DFT results

Formula, Symmetry, System, Functional, Remark, Result, experiment
ordered ZnS0.25Se0.5Te0.25, "I-42m, #121", -1% strain applied along the [001] axis, DFT-PBEsol, doubtful, "orientationally averaged electronic relative permittivity εr,∞ 7.590; polarization-averaged long-wavelength refractive index 2.755", -
NaCa2AgBr6, "R3, #146", -, DFT (r2SCAN), -, "orientationally averaged electronic relative permittivity εr,∞ 3.180; polarization-averaged long-wavelength refractive index 1.783; signed birefringence (nε − nω) -0.004", -
magnesium metastannate (MgSnO3), "Cmcm, #63", -, r²SCAN+D3(BJ), -, "orientationally averaged electronic relative permittivity εr,∞ 3.785; polarization-averaged long-wavelength refractive index 1.946", -
Ag2MgZrSeS3, "Pm, #6", -, DFT-PBEsol, doubtful, "orientationally averaged electronic relative permittivity εr,∞ 10.14; polarization-averaged long-wavelength refractive index 3.185", -
ordered Ba0.5Ca0.5InAlTe4, "P422, #89", -, DFT (r2SCAN), -, "orientationally averaged electronic relative permittivity εr,∞ 7.393; polarization-averaged long-wavelength refractive index 2.719", -
NiAs-type MgS, P63/mmc, -, DFT-PBEsol, -, "orientationally averaged electronic relative permittivity εr,∞ 5.571; polarization-averaged long-wavelength refractive index 2.360; signed birefringence (nε − nω) 0.007", "MgS (Fm-3m): refractive index 2.271 (at 589 nm, 298 K); MgS (rock-salt, Fm-3m): electronic permittivity 5.11"
Mg2ZnCd3Se6, "P1, #1", -, DFT-PBEsol, doubtful, "orientationally averaged electronic relative permittivity εr,∞ 6.338; polarization-averaged long-wavelength refractive index 2.518", -
KHBr2, C2/c, -, DFT (LDA), -, "orientationally averaged electronic relative permittivity εr,∞ 2.679; polarization-averaged long-wavelength refractive index 1.637", -
Sr4Y3Sc5O16, Pm, -, DFT (r2SCAN), -, "orientationally averaged electronic relative permittivity εr,∞ 4.065; polarization-averaged long-wavelength refractive index 2.016", -
Fr3CuAg2P2, "C2/m, #12", -, DFT-PBEsol, doubtful, "orientationally averaged electronic relative permittivity εr,∞ 7.657; polarization-averaged long-wavelength refractive index 2.767", -
ordered MgSe0.4Te0.6, "I-4m2, #119", -, DFT (LDA), -, "orientationally averaged electronic relative permittivity εr,∞ 5.377; polarization-averaged long-wavelength refractive index 2.319; signed birefringence (nε − nω) 0.004", -
La2Ga2Te3Se, Pm, -, DFT-PBEsol, doubtful, "orientationally averaged electronic relative permittivity εr,∞ 17.37; polarization-averaged long-wavelength refractive index 4.168", -
FrCs3I4, "Cmmm, #65", at the lattice parameters of FrCs3Br4, N12, -, "orientationally averaged electronic relative permittivity εr,∞ 3.044; polarization-averaged long-wavelength refractive index 1.745", -
CaZrSO6, P312, -, DFT-PBEsol, -, "orientationally averaged electronic relative permittivity εr,∞ 3.908; polarization-averaged long-wavelength refractive index 1.977; signed birefringence (nε − nω) -0.288", -
K2LaBiSe4, "P2/m, #10", -, DFT (r2SCAN), -, "orientationally averaged electronic relative permittivity εr,∞ 6.143; polarization-averaged long-wavelength refractive index 2.479", -
Li2Ga2Se3S, C2, -, DFT-PBEsol, -, "orientationally averaged electronic relative permittivity εr,∞ 5.779; polarization-averaged long-wavelength refractive index 2.404", -